DFT results

With DFT (r2SCAN), we obtain for Sr2Pt6SiP [R-3m] an E_above_hull of 34 meV/atom, a cohesive energy of the solid of 5.48 eV per atom, a DOS at the Fermi level of 0.35 per eV per atom, an unrenormalized Sommerfeld coefficient γ_0 of 8.1 mJ/(mol K²), a crystallographic density D_x of 11.81 g/cc and a formation energy with SOC of -0.861 eV per atom.
Calculations on monoclinic Ag2TiInO4 [No. 12] with PBEsol+DMFT (remark: not the ground state) yield a Sommerfeld coefficient of 65.160 mJ/(mol K²).
Calculations on orthorhombic Sc5PS4 [No. 71] with r2SCAN, harmonic, at constant volume yield a C_V(298 K) from r2SCAN harmonic phonons of 223 J/(mol K).
Calculations on La2TeF4 [R-3m] with DFT (r2SCAN) yield a S_vib(50 K) of 21.7 J/(mol K), a S_vib(100 K) of 70.7 J/(mol K), a S_vib(200 K) of 156.1 J/(mol K), a S_vib(298 K) of 217.7 J/(mol K), a S_vib(600 K) of 333.9 J/(mol K) and a S_vib(1000 K) of 421.4 J/(mol K).
With PBEsol+DMFT, we obtain for tetragonal Pt2Ni [No. 141] a Sommerfeld coefficient of 25.431 mJ/(mol K²).
Calculations on rhombohedral Sc4Rh2Ir [No. 166] with DFT (r2SCAN) yield an E_above_hull of 78 meV/atom, a cohesive energy of the solid of 5.78 eV per atom, a DOS at the Fermi level of 0.64 per eV per atom, an unrenormalized Sommerfeld coefficient γ_0 of 10.64 mJ/(mol K²), a crystallographic density D_x of 7.36 g/cc and a formation energy with SOC of -0.898 eV per atom.
Calculations on NbPt2 [I4/mmm] with DFT-PBEsol yield an entropy at 298.15 K of 121.92 J/(mol K).
With DFT (r2SCAN), we obtain for triclinic KPr(SO4)2 [No. 2] a molar heat capacity at constant volume at 50 K of 43 J/(mol K), a molar heat capacity at constant volume at 100 K of 101 J/(mol K), a molar heat capacity at constant volume at 200 K of 161 J/(mol K), a molar heat capacity at constant volume at 298 K of 199 J/(mol K), a molar heat capacity at constant volume at 600 K of 258 J/(mol K) and a molar heat capacity at constant volume at 1000 K of 282 J/(mol K).
With DFT (r2SCAN), we obtain for tetragonal Sc2Hf2BiSb [No. 107] an E_above_hull of 84 meV/atom, a cohesive energy of the solid of 4.87 eV per atom, a DOS at the Fermi level of 0.92 per eV per atom, an unrenormalized Sommerfeld coefficient γ_0 of 13.02 mJ/(mol K²), a crystallographic density D_x of 9.25 g/cc and a formation energy with SOC of -0.582 eV per atom.
In experiments on YbSe (Fm-3m), the formation enthalpy is -443.9 kJ/mol (298 K, mean of second and third law, EuSe thermal functions used, Knudsen weight loss). Calculations on rock salt YbSe with r2SCAN+rVV10 yield an E_above_hull of 0.0 meV/atom, a cohesive energy of the solid of 4.77 eV per atom, a DOS at the Fermi level of 0.47 per eV per atom, an unrenormalized Sommerfeld coefficient γ_0 of 2.24 mJ/(mol K²), a crystallographic density D_x of 8.65 g/cc and a formation energy with SOC of -2.273 eV per atom.
With DFT (r2SCAN), we obtain for monoclinic Sc2Mo4Al3C3 [No. 15] an E_above_hull of 0.0 meV/atom, a cohesive energy of the solid of 5.81 eV per atom, a DOS at the Fermi level of 0.60 per eV per atom, an unrenormalized Sommerfeld coefficient γ_0 of 16.8 mJ/(mol K²) and a crystallographic density D_x of 5.76 g/cc.
With PBEsol+DMFT, we obtain for monoclinic Co3Ni4Pt [No. 10] a Sommerfeld coefficient of 160.56 mJ/(mol K²).
With PBEsol+DMFT, we obtain for tetragonal TiNbCu4Al2 [No. 123] (1 + 1 superlattice) a Sommerfeld coefficient of 16.808 mJ/(mol K²).
Calculations on tetragonal KFeAs [No. 129] with PBEsol+DMFT yield a Sommerfeld coefficient of 8.919 mJ/(mol K²).
Calculations on amorphous Ta71Ge5Te24 oxide with r2SCAN+rVV10 (remark: a learned potential made the glass) yield a S_vib(300 K) of 2.50 k_B per atom and a ZPE of 70.3 meV/atom.
Calculations on hexagonal Sr2(NO3)(OH)3 [No. 189] with DFT (r2SCAN) yield a S_vib(50 K) of 23 J/(mol K), a S_vib(100 K) of 74 J/(mol K), a S_vib(200 K) of 166 J/(mol K), a S_vib(298 K) of 238 J/(mol K), a S_vib(600 K) of 394 J/(mol K) and a S_vib(1000 K) of 523 J/(mol K).